Computed values

Q: What does r2SCAN+rVV10 give for hexagonal TiTe2 [P6_3mc, no. 186]?
A: The unit cell volume (Z = 2) is 167.0 Å³.

Task: estimate the r²SCAN result for Na3Ba2N [P-3m1].
Answer: volume of the conventional unit cell (6 atoms) 223.4 Å³ and volume per atom 37.23 Å³

Q: What does PBE+D3(BJ) give for trigonal HfPtSSe3 [P3m1, no. 156]?
A: The cell volume is 131.9 Å³ and the number of atoms in the cell is 6.

Task: estimate the PBEsol result for MgGeAs2 [I-42d].
Answer: volume of the unit cell 394.7 Å³, number of formula units Z 4 and volume per atom 24.67 Å³

Task: estimate the PET-OMat-S+D3(BJ) (machine-learned potential) result for monoclinic GaAlO3.
Answer: volume of the conventional unit cell 204.4 Å³ and number of atoms in the cell 20

Q: What does LDA give for tetragonal PdAu2Ag2Sb [P-4m2, no. 115]?
A: The unit cell volume is 119.5 Å³ and the number of atoms in the cell is 6.

Q: What does RPBE give for cubic PrAs [Fm-3m, no. 225]?
A: The unit cell volume is 231.8 Å³ and the number of atoms in the cell is 8.

Task: estimate the AM05 result for tetragonal Ti2PdNiZn2In2 [P-4m2, no. 115].
Answer: unit-cell volume 123.4 Å³, number of formula units Z 1 and volume per atom 15.42 Å³